Computed values

A (110) thin film of TlI (thickness ~15 Å, K replacing the outermost Tl atoms) was studied in HSE06@PBE, where its calculated Eg equals 2.40 eV.
Within revPBE, rock-salt BaS [Fm-3m] is found to have a calculated Eg of 2.55 eV. Experiment gives BaS (Fm-3m) a band gap of 3.8 eV (rock salt, indirect).
CaCl₂F₈ [P4/mcc, tetragonal] was studied in PBE0, where its calculated Eg equals 6.36 eV.
Cs₂ZrF₆ [Fm3̄m, cubic] was studied in r²SCAN0, where its calculated Eg equals 10.85 eV.